Calculated properties

HSE06 run on Cd2InNaSe4 (space group I-42m, no. 121) finished: cell volume V = 476.9 Å³, number of atoms in the cell = 16
PBEsol run on Ag2Mg3Zn (space group Cmmm, no. 65) finished: cell volume V = 210.3 Å³, number of formula units Z = 2
PBEsol run on Ag3GdSi2 (space group P6/mmm, no. 191) finished: cell volume V = 109.6 Å³, number of formula units Z = 1
r2SCAN run on AuS2Ti (space group P6_3/mmc, no. 194) finished: cell volume V (Z = 2) = 151.0 Å³, volume per atom = 18.88 Å³
PBEsol run on C2MoSi (space group R3m, no. 160) finished: cell volume V (hexagonal axes) = 137.6 Å³, number of atoms in the cell = 12
SevenNet-0 (machine-learned potential) run on AuPF6 (space group F-43m) finished: cell volume V = 469.1 Å³, number of formula units Z = 4
r2SCAN run on AlMg2O6Ta (space group R3, no. 146) finished: cell volume V (hexagonal axes, Z = 3) = 301.0 Å³
HSE06 run on B2Ga2P3Sb (space group R3m, no. 160) finished: cell volume V (hexagonal axes, Z = 3) = 419.6 Å³
r2SCAN+rVV10 run on Rb3Ge2Cl7 (space group I4/mmm) finished: cell volume V = 710.4 Å³, number of atoms in the cell = 24
PBEsol run on NbRh (space group P4/mmm, no. 123) finished: cell volume V (2 atoms) = 30.66 Å³
r2SCAN run on AlF6RaTl (space group P4/nmm, no. 129) finished: cell volume V = 295.7 Å³, number of atoms in the cell = 18
r2SCAN+rVV10 run on CdSnSbP (space group Cc) finished: cell volume V = 471.0 Å³, number of atoms in the cell = 16